Compound & Symmetry & Case & Theory & Result & experiment \\
\hline
calcium zinc uranium oxide CaZnUO5 & P21/m, monoclinic & - & PET-OMat, harmonic, on a structure that the potential relaxed and DFT didn't & upper edge divided by lower edge of the lowest-frequency gap in the phonon spectrum computed with a machine-learning force field (1 without a gap) 1.02; MLIP zero-point energy E$_{ZPE}$ 57.1 meV atom⁻¹; vibrational entropy at 298 K by a learned potential 176.0 J/(mol K) & - \\
TaTiN$_3$ & C2/m, No. 12 & - & PET-MAD, harmonic, on a structure that the potential relaxed and DFT didn't & upper edge divided by lower edge of the lowest-frequency gap in the phonon spectrum computed with a machine-learning force field (1 without a gap) 1; MLIP zero-point energy E$_{ZPE}$ 75.1 meV atom⁻¹; vibrational entropy at 298 K by a learned potential 86.0 J/(mol K) & - \\
BeOsHf$_2$B & Pmc2$_1$, No. 26 & - & a learned potential, harmonic, on a structure that the potential relaxed and DFT didn't & upper edge divided by lower edge of the lowest-frequency gap in the phonon spectrum computed with a machine-learning force field (1 without a gap) 2.11; MLIP zero-point energy E$_{ZPE}$ 55.7 meV atom⁻¹; vibrational entropy at 298 K by a learned potential 121.5 J/(mol K) & - \\
BeCu$_{15}$B$_{16}$PSe$_{31}$ & P1, No. 1 & - & a learned potential, harmonic, on a structure that the potential relaxed and DFT didn't & upper edge divided by lower edge of the lowest-frequency gap in the phonon spectrum computed with a machine-learning force field (1 without a gap) 1.06; MLIP zero-point energy E$_{ZPE}$ 52.2 meV atom⁻¹; vibrational entropy at 298 K by a learned potential 1651 J/(mol K) & - \\
HfCa$_3$O$_5$ & P2$_1$/c, No. 14 & - & PET-MAD, harmonic, on a structure that the potential relaxed and DFT didn't & upper edge divided by lower edge of the lowest-frequency gap in the phonon spectrum computed with a machine-learning force field (1 without a gap) 1.04; MLIP zero-point energy E$_{ZPE}$ 58.6 meV atom⁻¹; vibrational entropy at 298 K by a learned potential 182.7 J/(mol K) & - \\
RhAuGe$_2$S$_6$ & Pc, No. 7 & - & PET-MAD, harmonic, on a structure that the potential relaxed and DFT didn't & upper edge divided by lower edge of the lowest-frequency gap in the phonon spectrum computed with a machine-learning force field (1 without a gap) 1.09; MLIP zero-point energy E$_{ZPE}$ 42.6 meV atom⁻¹; vibrational entropy at 298 K by a learned potential 294 J/(mol K) & - \\
GaVO$_4$ (gallium vanadate) & C2/m, No. 12 & - & a learned potential, harmonic, on a structure that the potential relaxed and DFT didn't & upper edge divided by lower edge of the lowest-frequency gap in the phonon spectrum computed with a machine-learning force field (1 without a gap) 1; MLIP zero-point energy E$_{ZPE}$ 76.5 meV atom⁻¹; vibrational entropy at 298 K by a learned potential 102.0 J/(mol K) & - \\
Rh2Al2Bi & P-3m1 & - & PET-MAD, harmonic, on a structure that the potential relaxed and DFT didn't & upper edge divided by lower edge of the lowest-frequency gap in the phonon spectrum computed with a machine-learning force field (1 without a gap) 1; MLIP zero-point energy E$_{ZPE}$ 36.6 meV atom⁻¹; vibrational entropy at 298 K by a learned potential 161.0 J/(mol K) & - \\
Na$_{17}$Li$_3$H$_2$(CH$_3$)$_2$(CN$_2$)$_8$ & P1, No. 1 & - & a learned potential, harmonic, on a structure that the potential relaxed and DFT didn't & upper edge divided by lower edge of the lowest-frequency gap in the phonon spectrum computed with a machine-learning force field (1 without a gap) 1.03; MLIP zero-point energy E$_{ZPE}$ 107.0 meV atom⁻¹; vibrational entropy at 298 K by a learned potential 1058 J/(mol K) & - \\
chalcopyrite AgGaSe2 & I-42d & element: Se & a learned potential, harmonic, on a structure that the potential relaxed and DFT didn't & upper edge divided by lower edge of the lowest-frequency gap in the phonon spectrum computed with a machine-learning force field (1 without a gap) 1.05; MLIP zero-point energy E$_{ZPE}$ 27.0 meV atom⁻¹; vibrational entropy at 298 K by a learned potential 160.0 J/(mol K); Se-projected average phonon frequency ⟨ω⟩ (ML potential) 161 cm-1; single-axis rms vibrational amplitude of selenium at 298 K with a machine learning interatomic potential 0.123 Å & standard entropy = 159.6 J/(mol K) (298 K, EMF) \\
A15 NiV$_3$ & - & - & a learned potential, harmonic, on a structure that the potential relaxed and DFT didn't & upper edge divided by lower edge of the lowest-frequency gap in the phonon spectrum computed with a machine-learning force field (1 without a gap) 1; MLIP zero-point energy E$_{ZPE}$ 39.0 meV atom⁻¹; vibrational entropy at 298 K by a learned potential 107.2 J/(mol K) & - \\
LaNbSn2 & Cmcm & - & PET-MAD, harmonic, on a structure that the potential relaxed and DFT didn't & upper edge divided by lower edge of the lowest-frequency gap in the phonon spectrum computed with a machine-learning force field (1 without a gap) 1.05; MLIP zero-point energy E$_{ZPE}$ 20.1 meV atom⁻¹; vibrational entropy at 298 K by a learned potential 176.8 J/(mol K) & - \\
Sn$_3$Ti$_5$ & P6$_3$/mcm, No. 193 & - & a learned potential, harmonic, on a structure that the potential relaxed and DFT didn't & upper edge divided by lower edge of the lowest-frequency gap in the phonon spectrum computed with a machine-learning force field (1 without a gap) 1; MLIP zero-point energy E$_{ZPE}$ 34.0 meV atom⁻¹; vibrational entropy at 298 K by a learned potential 250.4 J/(mol K) & - \\
GaCoSe$_3$ & Cmc2$_1$, No. 36 & - & PET-MAD, harmonic, on a structure that the potential relaxed and DFT didn't & upper edge divided by lower edge of the lowest-frequency gap in the phonon spectrum computed with a machine-learning force field (1 without a gap) 1; MLIP zero-point energy E$_{ZPE}$ 33.4 meV atom⁻¹; vibrational entropy at 298 K by a learned potential 161.5 J/(mol K) & - \\
ZnSn2SiO5 & P21 & - & PET-MAD, harmonic, on a structure that the potential relaxed and DFT didn't & upper edge divided by lower edge of the lowest-frequency gap in the phonon spectrum computed with a machine-learning force field (1 without a gap) 1.18; MLIP zero-point energy E$_{ZPE}$ 66.4 meV atom⁻¹; vibrational entropy at 298 K by a learned potential 210.6 J/(mol K) & - \\
WSi$_{15}$C$_{16}$ & Cm, No. 8 & element: W & a learned potential, harmonic, on a structure that the potential relaxed and DFT didn't & upper edge divided by lower edge of the lowest-frequency gap in the phonon spectrum computed with a machine-learning force field (1 without a gap) 1.14; MLIP zero-point energy E$_{ZPE}$ 108.5 meV atom⁻¹; vibrational entropy at 298 K by a learned potential 294 J/(mol K); W-projected average phonon frequency ⟨ω⟩ (ML potential) 145 cm-1; single-axis rms vibrational amplitude of tungsten at 298 K with a machine learning interatomic potential 0.057 Å & - \\